Computed values

Calculations on YCoGa$_{3}$ (Pm$\bar{3}$m, no. 221) with DFT-r2SCAN yield a magnetization of 0.047 T and a spin polarization of the density of states at the Fermi level of -16 %.
Calculations on FeOsO4 (I41md) with r2SCAN+U with independent particles and r2SCAN+U's gap yield a variation of the optical absorption onset with polarisation of 0.17 eV, an IPA optical dielectric constant of 12.28, an optical absorption coefficient α at 589 nm of 31.54 per μm and a maximum theoretical power conversion efficiency (PCE) of a solar absorber layer 50 nm thick of 0.2 %.
With DFT-r2SCAN, we obtain for Ti$_{4}$Fe (I4/m, no. 87) (biaxially strained by -0.8% in the (001) plane) an out-of-plane strain normal to (001) of 0.560 %.
Calculations on Sr$_{4}$Ca$_{3}$Au$_{2}$ (C2/m, no. 12) with DFT-r2SCAN yield a theoretical band gap with SOC of 0.00 eV.